Simulation summary

At the r2SCAN meta-GGA level, Sc2Au3Al5 [Cmc21] shows a mean Bader basin volume V_Bader of Sc of 11.8 Å3, a mean Bader basin volume V_Bader of Au of 34.9 Å3 and a mean Bader basin volume V_Bader of Al of 9.8 Å3.

At the r2SCAN meta-GGA level, LiYb2Cl5 [C2/c] shows a mean Bader basin volume V_Bader of Li of 3.6 Å3, a mean Bader basin volume V_Bader of Yb of 16.2 Å3 and a mean Bader basin volume V_Bader of Cl of 27.6 Å3.

According to r2SCAN meta-GGA, amorphous Ni0.48Zr0.27P0.25 (remark: a learned potential made the glass) has a density of 7.150 g/cm^3 and an energy of formation of -0.757 eV per atom.

According to r2SCAN+rVV10 shifted to the HSE06 gap, ZnIn4P4S [R3m] has a real part of the refractive index at 589 nm with the electric field perpendicular to c of 3.19 and a c-axis refractive index at 589 nm of 3.25.

According to DFT (PBEsol), anticotunnite Li2O (uniaxial [100] strain of +0.8%) has a lowest zone-centre optic mode frequency (negative when imaginary) of 164.3 1/cm.

According to r2SCAN meta-GGA, La2RuPdC [P4/mmm] has a shear modulus μ of 32.5 GPa, a Young's modulus of 88.1 GPa, a Poisson's ratio of 0.36, a density of 7.61 g/cm^3, a hydrostatic bulk modulus of 98.0 GPa and an A^U of 7.7.

According to r2SCAN+U+rVV10, In2CrTiF8 [P-1] has an electron DOS effective mass of 5.3 mₑ, an effective conduction band density of states (300 K) of 3.1e+20 per cm³, an energy offset of the next same-spin conduction band of 0.06 eV, an effective hole mass of 2.0 mₑ, an effective hole mass for density of states calculations of 3.4 mₑ and a valence-band effective DOS at 300 K of 1.5e+20 per cm³.

At the HSE06 hybrid DFT level, Ag2HgGeTe3S [Cm] shows a calculated minimum direct energy gap of 0.75 eV and a calculated SOC-corrected band gap of 0.60 eV.

According to r2SCAN+rVV10, the SnTe(100)/hexagonal BN(0001) interface, lattice match 2 has a work of separation of 0.330 J m⁻², a d_min (film–substrate) of 3.60 Å and an interface dipole Δ of 0.341 eV.

At the r2SCAN meta-GGA level, Li2TaNbO4 [P-6m2] shows a 5d orbital population per Ta atom (occupied states) of 3.2, a normalized first moment of the occupied Ta 5d projected density of states about the VBM of -3.91 eV, a 4d orbital population per Nb atom (occupied states) of 3.3, a normalized first moment of the occupied Nb 4d projected density of states about the VBM of -4.03 eV, a 2p orbital population per O atom (occupied states) of 5.0 and a normalized first moment of the occupied O 2p projected density of states about the VBM of -5.88 eV.

According to r2SCAN+U, MnAl2AsO8 [Cmmm] (at T = 600 K) has a lattice thermal conductivity along the a axis of 12 W/m-K, a lattice thermal conductivity along [010] of 10 W/m-K and a lattice thermal conductivity along the c axis of 18 W/m-K.

At the HSE06 hybrid DFT level, the Al-Hf pair (Al_{Si}–Hf_{Si}) in beta-Si3N4 (remark: some electrons of Al_Si–Hf_Si(-2) may be the host's own; some electrons of Al_Si–Hf_Si(-3) may be the host's own) shows a (2-/3-) level relative to the valence band maximum of 5.36 eV and a (2-/3-) level's depth below the conduction band minimum of 0.42 eV.